First-principles data

[GGA-PBEsol] Ag8 Al1 (I4/mmm, #139), +1.5% biaxial strain parallel to (110): frequency of the lowest Γ-point optical mode (negative values denote imaginary frequencies) = 78.12 cm^-1
[r²SCAN] Al2 Ca2 Mg1 (Immm, #71): EFG tensor eigenvalue Vzz for Ca = -1.10 ×10²¹ V/m², quadrupole asymmetry parameter for calcium = 0.37, absolute value of eQV_zz/h at the calcium nucleus = 1.08 MHz, highest NQR transition frequency for Ca = 0.228 MHz, EFG tensor eigenvalue Vzz for Mg = 1.85 ×10²¹ V/m², quadrupole asymmetry parameter for magnesium = 0.15